La2NpO6 (#12) was studied in r2SCAN meta-GGA, where its ΔHf equals -3.51 eV atom⁻¹.

Within DD-RSH-CAM, the point defect H(i) in ilmenite LiNbO3 is found to have a (+/0) level relative to the valence band maximum of 5.16 eV, a (+/0) level's depth below the conduction band minimum of 1.68 eV, a (0/-) level relative to the valence band maximum of 5.24 eV and a (0/-) level's depth below the conduction band minimum of 1.61 eV.

A 2D sheet of ZrSe3 (#11) (2-layer stack) was studied in r2SCAN+D3(BJ), where its energy of cleavage equals 0.37 J/m².

Within r2SCAN+U, BiUVO6 (P-31c) is found to have a ΔHf of -2.49 eV atom⁻¹.